Within r2SCAN+rVV10 shifted to the HSE06 gap, VMo2Se2S4 [P3m1] is found to have a calculated offset of the absorption onset above the band gap of 0.50 eV, a direct absorption onset at α = 10 μm⁻¹ of 1.40 eV, an α at 589 nm (direct transitions only) of 13 per μm and a maximum theoretical PV efficiency for a 0.5-micrometer-thick absorber (direct absorption only) of 18.0 %.
Within r2SCAN+U+rVV10 shifted to the HSE06 gap, the rubidium cadmium manganese bromide Rb3Cd2MnBr9 [P-3m1] is found to have a calculated offset of the absorption onset above the band gap of 0.98 eV, a direct absorption onset at α = 10 μm⁻¹ of 4.31 eV, an α at 589 nm (direct transitions only) of 0.00 per μm and a maximum theoretical PV efficiency for a 0.5-micrometer-thick absorber (direct absorption only) of 2.8 %.
the cesium lead mercury chloride Cs3PbHg2Cl9 [P-3m1] was studied in r2SCAN+rVV10 shifted to the HSE06 gap, where its calculated offset of the absorption onset above the band gap equals 1.47 eV, its direct absorption onset at α = 10 μm⁻¹ equals 2.91 eV, its α at 589 nm (direct transitions only) equals 0.00 per μm and its maximum theoretical PV efficiency for a 0.5-micrometer-thick absorber (direct absorption only) equals 4.0 %.
the niobium vanadium cobalt germanide NbVCo2Ge2 [Pm] was studied in r2SCAN shifted to the HSE06 gap, where its calculated offset of the absorption onset above the band gap equals 0.54 eV, its direct absorption onset at α = 10 μm⁻¹ equals 2.28 eV, its α at 589 nm (direct transitions only) equals 1.4 per μm and its maximum theoretical PV efficiency for a 0.5-micrometer-thick absorber (direct absorption only) equals 16.4 %.
Within r2SCAN shifted to the HSE06 gap, the silver palladium gold oxide AgPdAuO4 [Imma] is found to have a calculated offset of the absorption onset above the band gap of 0.26 eV, a direct absorption onset at α = 10 μm⁻¹ of 1.56 eV, an α at 589 nm (direct transitions only) of 16 per μm and a maximum theoretical PV efficiency for a 0.5-micrometer-thick absorber (direct absorption only) of 25.3 %.
Within r2SCAN shifted to the HSE06 gap, Ag2PSe3 [P212121] is found to have a calculated offset of the absorption onset above the band gap of 0.21 eV, a direct absorption onset at α = 10 μm⁻¹ of 2.50 eV, an α at 589 nm (direct transitions only) of 1.3 per μm and a maximum theoretical PV efficiency for a 0.5-micrometer-thick absorber (direct absorption only) of 19.2 %.
the strontium cadmium bismuth iodide SrCdBiI [R-3m] was studied in r2SCAN+rVV10 shifted to the HSE06 gap, where its calculated offset of the absorption onset above the band gap equals 0.57 eV, its direct absorption onset at α = 10 μm⁻¹ equals 2.00 eV, its α at 589 nm (direct transitions only) equals 10 per μm and its maximum theoretical PV efficiency for a 0.5-micrometer-thick absorber (direct absorption only) equals 7.2 %.
the actinium silver sulfide AcAgS2 [P-421m] was studied in r2SCAN+rVV10 shifted to the HSE06 gap, where its calculated offset of the absorption onset above the band gap equals 0.58 eV, its direct absorption onset at α = 10 μm⁻¹ equals 3.66 eV, its α at 589 nm (direct transitions only) equals 0.00 per μm and its maximum theoretical PV efficiency for a 0.5-micrometer-thick absorber (direct absorption only) equals 5.4 %.
Within r2SCAN+rVV10 shifted to the HSE06 gap, Ag2HgSiTe3Se [Cm] is found to have a calculated offset of the absorption onset above the band gap of 0.06 eV, a direct absorption onset at α = 10 μm⁻¹ of 1.88 eV, an α at 589 nm (direct transitions only) of 13 per μm and a maximum theoretical PV efficiency for a 0.5-micrometer-thick absorber (direct absorption only) of 28.5 %.
Within r2SCAN shifted to the HSE06 gap, the potassium samarium iridium oxide K2Sm2IrO7 [R-3c] (remark: 4f levels left out) is found to have a calculated offset of the absorption onset above the band gap of 0.11 eV, a direct absorption onset at α = 10 μm⁻¹ of 2.18 eV, an α at 589 nm (direct transitions only) of 4.9 per μm and a maximum theoretical PV efficiency for a 0.5-micrometer-thick absorber (direct absorption only) of 20.6 %.
Sr2GdMoO6 [P21/c] was studied in r2SCAN+U shifted to the HSE06 gap, where its calculated offset of the absorption onset above the band gap equals 0.50 eV, its direct absorption onset at α = 10 μm⁻¹ equals 3.35 eV, its α at 589 nm (direct transitions only) equals 1.3 per μm and its maximum theoretical PV efficiency for a 0.5-micrometer-thick absorber (direct absorption only) equals 12.3 %.
the actinium nickel rhodium oxide Ac2NiRhO6 [P21/c] was studied in r2SCAN+U shifted to the HSE06 gap, where its calculated offset of the absorption onset above the band gap equals 0.11 eV, its direct absorption onset at α = 10 μm⁻¹ equals 1.73 eV, its α at 589 nm (direct transitions only) equals 21 per μm and its maximum theoretical PV efficiency for a 0.5-micrometer-thick absorber (direct absorption only) equals 25.0 %.
Within r2SCAN+rVV10 shifted to the HSE06 gap, Ba4PHS2 [Imma] is found to have a calculated offset of the absorption onset above the band gap of 0.12 eV, a direct absorption onset at α = 10 μm⁻¹ of 2.24 eV, an α at 589 nm (direct transitions only) of 8.6 per μm and a maximum theoretical PV efficiency for a 0.5-micrometer-thick absorber (direct absorption only) of 29.2 %.
Cu2AsBr5 [P1] was studied in r2SCAN+rVV10 shifted to the HSE06 gap, where its calculated offset of the absorption onset above the band gap equals 0.24 eV, its direct absorption onset at α = 10 μm⁻¹ equals 2.05 eV and its maximum theoretical PV efficiency for a 0.5-micrometer-thick absorber (direct absorption only) equals 19.3 %.
the barium zinc iridium oxide Ba3ZnIrO6 [C2/c] was studied in r2SCAN shifted to the HSE06 gap, where its calculated offset of the absorption onset above the band gap equals 0.16 eV and its maximum theoretical PV efficiency for a 0.5-micrometer-thick absorber (direct absorption only) equals 22.4 %.
Within r2SCAN+rVV10 shifted to the HSE06 gap, Rb2Zn2AsP [P-6m2] is found to have a calculated offset of the absorption onset above the band gap of 0.06 eV, a direct absorption onset at α = 10 μm⁻¹ of 2.32 eV, an α at 589 nm (direct transitions only) of 6.3 per μm and a maximum theoretical PV efficiency for a 0.5-micrometer-thick absorber (direct absorption only) of 29.6 %.
the cadmium beryllium sulfide Cd3BeS4 [I-42m] was studied in r2SCAN shifted to the HSE06 gap, where its calculated offset of the absorption onset above the band gap equals 0.04 eV, its direct absorption onset at α = 10 μm⁻¹ equals 3.87 eV, its α at 589 nm (direct transitions only) equals 0.00 per μm and its maximum theoretical PV efficiency for a 0.5-micrometer-thick absorber (direct absorption only) equals 7.9 %.
Within r2SCAN+U+rVV10 shifted to the HSE06 gap, the indium gallium titanium bromide In2GaTiBr6 [P-1] is found to have a calculated offset of the absorption onset above the band gap of 0.27 eV, a direct absorption onset at α = 10 μm⁻¹ of 3.17 eV, an α at 589 nm (direct transitions only) of 0.00 per μm and a maximum theoretical PV efficiency for a 0.5-micrometer-thick absorber (direct absorption only) of 13.3 %.
Within r2SCAN+rVV10 shifted to the HSE06 gap, BiPCl [C2/m] is found to have a calculated offset of the absorption onset above the band gap of 0.44 eV, a direct absorption onset at α = 10 μm⁻¹ of 2.50 eV, an α at 589 nm (direct transitions only) of 1.9 per μm and a maximum theoretical PV efficiency for a 0.5-micrometer-thick absorber (direct absorption only) of 20.1 %.
Within r2SCAN shifted to the HSE06 gap + spin-orbit coupling, GaAtCl [C2/m] is found to have a calculated offset of the absorption onset above the band gap of 0.00 eV, a direct absorption onset at α = 10 μm⁻¹ of 2.69 eV, an α at 589 nm (direct transitions only) of 0.00 per μm and a maximum theoretical PV efficiency for a 0.5-micrometer-thick absorber (direct absorption only) of 19.4 %.
Within r2SCAN shifted to the HSE06 gap, the francium americium fluoride Fr3AmF8 [I4/mmm] is found to have a calculated offset of the absorption onset above the band gap of 0.63 eV, a direct absorption onset at α = 10 μm⁻¹ of 3.28 eV, an α at 589 nm (direct transitions only) of 0.00 per μm and a maximum theoretical PV efficiency for a 0.5-micrometer-thick absorber (direct absorption only) of 4.3 %.
Within r2SCAN shifted to the HSE06 gap, Chevrel-phase MgMo3Se4 [P-1] is found to have a calculated offset of the absorption onset above the band gap of 0.13 eV, a direct absorption onset at α = 10 μm⁻¹ of 2.14 eV, an α at 589 nm (direct transitions only) of 6.8 per μm and a maximum theoretical PV efficiency for a 0.5-micrometer-thick absorber (direct absorption only) of 19.9 %.
the potassium gold uranium telluride KAuUTe3 [Cmcm] was studied in r2SCAN+rVV10 shifted to the HSE06 gap, where its calculated offset of the absorption onset above the band gap equals 0.42 eV, its α at 589 nm (direct transitions only) equals 8.4 per μm and its maximum theoretical PV efficiency for a 0.5-micrometer-thick absorber (direct absorption only) equals 20.9 %.
KCuHfSe2S [Cmcm] was studied in r2SCAN shifted to the HSE06 gap, where its calculated offset of the absorption onset above the band gap equals 0.08 eV, its direct absorption onset at α = 10 μm⁻¹ equals 2.56 eV, its α at 589 nm (direct transitions only) equals 4.7 per μm and its maximum theoretical PV efficiency for a 0.5-micrometer-thick absorber (direct absorption only) equals 30.5 %.
Within r2SCAN+rVV10 shifted to the HSE06 gap, the copper gold gallium telluride CuAuGa2Te4 [I-4] is found to have a calculated offset of the absorption onset above the band gap of 0.04 eV, a direct absorption onset at α = 10 μm⁻¹ of 1.90 eV, an α at 589 nm (direct transitions only) of 24 per μm and a maximum theoretical PV efficiency for a 0.5-micrometer-thick absorber (direct absorption only) of 28.5 %.
Within r2SCAN shifted to the HSE06 gap, KCu(CO3)2 [R-3] is found to have a calculated offset of the absorption onset above the band gap of 0.05 eV, a direct absorption onset at α = 10 μm⁻¹ of 2.11 eV and a maximum theoretical PV efficiency for a 0.5-micrometer-thick absorber (direct absorption only) of 20.1 %.
the barium indium uranium bromide BaIn2UBr8 [P2/m] was studied in r2SCAN+U shifted to the HSE06 gap, where its calculated offset of the absorption onset above the band gap equals 0.17 eV, its direct absorption onset at α = 10 μm⁻¹ equals 4.53 eV, its α at 589 nm (direct transitions only) equals 0.00 per μm and its maximum theoretical PV efficiency for a 0.5-micrometer-thick absorber (direct absorption only) equals 14.3 %.
Within r2SCAN+U+rVV10 shifted to the HSE06 gap, the manganese neptunium bromide MnNpBr6 [R-3] is found to have a calculated offset of the absorption onset above the band gap of 0.13 eV, a direct absorption onset at α = 10 μm⁻¹ of 2.75 eV, an α at 589 nm (direct transitions only) of 0.00 per μm and a maximum theoretical PV efficiency for a 0.5-micrometer-thick absorber (direct absorption only) of 11.0 %.
the barium yttrium copper telluride BaYCuTe3 [P21/m] was studied in r2SCAN+rVV10 shifted to the HSE06 gap, where its calculated offset of the absorption onset above the band gap equals 0.93 eV, its direct absorption onset at α = 10 μm⁻¹ equals 2.70 eV, its α at 589 nm (direct transitions only) equals 1.2 per μm and its maximum theoretical PV efficiency for a 0.5-micrometer-thick absorber (direct absorption only) equals 13.7 %.
the chromium vanadium selenide CrVSe3 [P21/m] was studied in r2SCAN shifted to the HSE06 gap, where its calculated offset of the absorption onset above the band gap equals 0.09 eV, its direct absorption onset at α = 10 μm⁻¹ equals 1.55 eV, its α at 589 nm (direct transitions only) equals 37 per μm and its maximum theoretical PV efficiency for a 0.5-micrometer-thick absorber (direct absorption only) equals 27.3 %.
NaAgCdSe2 [P3m1] was studied in r2SCAN+rVV10 shifted to the HSE06 gap, where its calculated offset of the absorption onset above the band gap equals 0.03 eV, its direct absorption onset at α = 10 μm⁻¹ equals 2.79 eV, its α at 589 nm (direct transitions only) equals 3.6 per μm and its maximum theoretical PV efficiency for a 0.5-micrometer-thick absorber (direct absorption only) equals 22.7 %.
the cesium lead mercury telluride Cs2PbHg2Te4 [C2/m] was studied in r2SCAN shifted to the HSE06 gap + spin-orbit coupling, where its calculated offset of the absorption onset above the band gap equals 0.21 eV, its direct absorption onset at α = 10 μm⁻¹ equals 2.14 eV, its α at 589 nm (direct transitions only) equals 9.2 per μm and its maximum theoretical PV efficiency for a 0.5-micrometer-thick absorber (direct absorption only) equals 25.6 %.